Simulation summary

Compound  Symmetry  Case  Functional  Remark  Formation energy from the elements [eV per atom]
Sc4ZnAs4S  No. 160  -  PBEsol  -  -0.78
MnCo2Ga3  P4/mmm  -  r2SCAN  -  -0.17
Hg5Zn3Se4Te4  No. 8  P1 ordered phase, 50% dissimilar pairs  PET-MAD-S 1.6 (machine-learned potential)  -  -0.38
PbHgSe2  No. 26  -  PET-OMat-S (machine-learned potential)  -  -0.30
ZnPtY2  No. 38  -  LDA  doubtful: it includes the strain energy of another functional's geometry  -0.79
KLiZn2Cl6  C2/c  -  r2SCAN+rVV10  -  -1.71
Pb5S2I6  C2/m  -  rev-vdW-DF2  -  -0.84
AlTi4Ge6Si  No. 119  -  r2SCAN  -  -0.46
PdNi3O4  No. 69  -  SCAN+rVV10  doubtful: it includes the strain energy of another functional's geometry  -1.06
TlRhNbLi  No. 216  -  MACE-MPA-0 (machine-learned potential)  -  -0.16
Hf2ZrPtAu2Al3  Amm2  -  r2SCAN  -  -0.85
AgCu9  Pmmm  -  r2SCAN  -  0.04